We ran r2SCAN meta-GGA on Ti4CuZnC2 (P-6m2) and found that its formation energy is -0.54 eV atom⁻¹.
We ran r²SCAN+rVV10 on InRb2Ge4As7 (Cm) (without spin polarization) and found that its formation energy is -0.27 eV atom⁻¹.
We ran r2SCAN meta-GGA on Ca2HfRh4Al (I4/mmm) and found that its formation energy is -0.73 eV atom⁻¹.
When Y2La2O (P4/mmm) is calculated with r²SCAN+rVV10, the formation energy is -1.26 eV atom⁻¹.
We ran PBE+D3 on Sn3HgCs2S8 (P212121) and found that its formation energy is -0.64 eV atom⁻¹.
When BaAcO2Br (I4mm) is calculated with r²SCAN+rVV10, the formation energy is -3.17 eV atom⁻¹.
When Li2YBiS4 (P2/m) is calculated with r2SCAN meta-GGA, the formation energy is -1.48 eV atom⁻¹.
We ran DFT (PBEsol) on Zn2HgMgTeSe3 (Cc) and found that its formation energy is -0.60 eV atom⁻¹.
We ran HSE06 hybrid DFT on CuSm3GeS7 (P63) and found that its formation energy is -1.66 eV atom⁻¹.
When VRbCl3 (P63/mmc) is calculated with MACE-MPA-0 (machine-learned potential) (remark: not the ground state), the formation energy is -1.62 eV atom⁻¹.
When BiInAu2Pt (P3m1) is calculated with HSE06 hybrid DFT, the formation energy is -0.03 eV atom⁻¹.
We ran HSE06 hybrid DFT on CsGeI3 (R3m) and found that its formation energy is -0.91 eV atom⁻¹.
When Al2SiGeTe6 (Cm) is calculated with r2SCAN meta-GGA (remark: doubtful: it includes the strain energy of another functional's geometry), the formation energy is -0.31 eV atom⁻¹.
When nickel arsenate (P-1) is calculated with r²SCAN+U, the formation energy is -1.35 eV atom⁻¹. When Ni3(AsO4)2 (phase not stated) is measured, the formation enthalpy is -1849.3 kJ/mol (298.15 K).
When GaAu2Te3 (Cc) is calculated with r²SCAN+rVV10, the formation energy is -0.13 eV atom⁻¹.
We ran PBE+D3 on chalcopyrite cadmium silicon arsenide and found that its formation energy is -0.08 eV atom⁻¹. Experimentally, it has a formation enthalpy of -74.5 kJ/mol.
We ran r²SCAN+rVV10 on chromium trioxide (Amm2) and found that its formation energy is -1.60 eV atom⁻¹. In the lab, CrO3 (Ama2) shows a formation enthalpy of -145.8 kcal/mol (single crystal, 298 K).
We ran PET-OMat-S (machine-learned potential) on Au4Ge (I-42m) and found that its formation energy is 0.07 eV atom⁻¹.
When Ti2MnIr2CuGa2 (P-4m2) is calculated with r2SCAN meta-GGA, the formation energy is -0.62 eV atom⁻¹.
We ran DFT-LDA on CrMnWReTa4 (Pmm2) (m/n superlattice, m = 1, n = 1) (remark: doubtful: it includes the strain energy of another functional's geometry) and found that its formation energy is -0.16 eV atom⁻¹.
We ran AM05 on CdMgTeSe (Cm) (m/n superlattice, m = 2, n = 2) (remark: doubtful: it includes the strain energy of another functional's geometry) and found that its formation energy is -0.68 eV atom⁻¹.
We ran DFT (PBEsol) on Rh2CoFe5 (I4/mmm) and found that its formation energy is 0.02 eV atom⁻¹.
When ZnCoB (P21/m) is calculated with r2SCAN meta-GGA, the formation energy is -0.17 eV atom⁻¹.
When W3Se2Te4 (P-6m2) is calculated with DFT-LDA (remark: doubtful: it includes the strain energy of another functional's geometry), the formation energy is -0.12 eV atom⁻¹.
We ran r2SCAN meta-GGA on Cd2SrO3 (Cmcm) and found that its formation energy is -1.78 eV atom⁻¹.
We ran r²SCAN+rVV10 on MoW3Se4S4 (P-6m2) and found that its formation energy is -0.79 eV atom⁻¹.
We ran r2SCAN meta-GGA on Li4CaP2 (R-3m) and found that its formation energy is -0.98 eV atom⁻¹.
We ran r2SCAN meta-GGA on Li7NpSe6 (R3) and found that its formation energy is -1.37 eV atom⁻¹.
We ran r²SCAN+rVV10 on Cs3Sc2PuS6 (C2/m) and found that its formation energy is -1.98 eV atom⁻¹.
We ran r2SCAN meta-GGA on Hg3Au2Sc3 (P-62m) and found that its formation energy is -0.59 eV atom⁻¹.
When CoMoB2 (Pnma) is calculated with r2SCAN meta-GGA, the formation energy is -0.35 eV atom⁻¹.
When Rh4NiGe2 (Pnma) is calculated with r2SCAN meta-GGA, the formation energy is -0.33 eV atom⁻¹.